Within PET-OMAD-S (machine-learned potential), BaCaZnAu2 (space group I-4m2) is found to have a ΔH_f of -0.54 eV/atom.

Ni3Cu (space group Pm-3m) was studied in r2SCAN, where its magnetic moment equals 0.43 μB/atom.

HoTaC2 (space group R-3m) was studied in r2SCAN, where its compression modulus equals 227 GPa.

Y2CuAu (space group Amm2) was studied in r2SCAN, where its shear elastic modulus equals 15.1 GPa, its tensile modulus equals 42.5 GPa, its transverse contraction ratio equals 0.41, its theoretical density equals 7.98 g/cm³, its bulk modulus under hydrostatic loading equals 79.3 GPa and its elastic anisotropy (universal index) equals 8.9.

Within vdW-DF3-opt1, PtAg (space group P-6m2) is found to have a volume per atom of 15.9 Å3/atom.

the ML MoSSe (Se side down)/Sn(100) interface was studied in r2SCAN+rVV10 with HSE06 band edges (remark: this method failed a lab check: a barrier's change between two contacts, against spectra), where its n-type Schottky barrier equals 0.834 eV and its p-type Schottky barrier equals 1.11 eV.

Within r2SCAN, CsSi2P3 (space group C2/c) is found to have an energy above the convex hull of 0.0 meV per atom, a cohesive energy of 3.81 eV/atom and a theoretical density of 3.17 g/cm³.

Within Boltzmann equation in r2SCAN, LaSc3Te6 (space group P21/m) is found to have a r2SCAN BTE coherent share of κ_lat at 300 K of 12.95 %, a r2SCAN Boltzmann-transport lattice thermal conductivity anisotropy (highest/lowest direction) at 300 K of 2.37, a lowest directional κ_L at 300 K (r2SCAN, phonon BTE) of 0.96 W/(m K), a ⟨Γ/ω⟩ (phonon BTE, r2SCAN, 300 K) of 2.06 % and a r²SCAN-calculated mean κ_ph at 300 K of 1.55 W/(m K).

Ca4Pt (space group I41/amd) was studied in r2SCAN, where its Bader partial charge averaged over Ca sites equals 0.97 e and its Bader partial charge averaged over Pt sites equals -3.31 e.

Within r2SCAN, SrCuTeO6 (space group P312) is found to have a Pugh's ratio B/G of 2.16, a speed of longitudinal sound waves of 5.61 km/s, a transverse speed of sound of 3.00 km/s, an average acoustic velocity of 3.35 km/s, a characteristic Debye temperature Θ of 419 K and a minimum lattice thermal conductivity κ_min of 1.1 W/(m K).

Cu2ZnZrSe4 (space group I-4) was studied in r2SCAN, where its calculated energy gap equals 1.07 eV.

Within r2SCAN+rVV10, C6H18Cl4MnN2 (space group P21/c) is found to have a Bader partial charge averaged over N sites of -1.13 e, a Bader partial charge averaged over H sites of 0.18 e, a Bader partial charge averaged over Mn sites of 1.43 e, a Bader partial charge averaged over C sites of 0.11 e and a Bader partial charge averaged over Cl sites of -0.76 e.

BaCaMg (space group P4/nmm) was studied in r2SCAN, where its partial DOS of Ba 5d states at E_F per eV and Ba atom equals 1.09 and its partial DOS of Ca 3d states at E_F per eV and Ca atom equals 0.61.

Within r2SCAN, Ga-1212 Sr2EuCu2GaO7 is found to have an energy above the convex hull of 0.0 meV per atom, a cohesive energy of 5.03 eV/atom and a theoretical density of 6.21 g/cm³.

tetragonal GeP was studied in r2SCAN, where its bandwidth of hyperbolic dispersion equals 0.70 eV and its average imaginary part of the interband relative permittivity (800–2500 nm) equals 1.3.

Within HSE06, MgO (space group P63mc) (on the lattice of ZnO) is found to have a calculated smallest valence-to-conduction band gap at the same k-point of 5.307 eV. Experimentally, unstrained MgO (Fm-3m) has a band gap of 7.83 eV.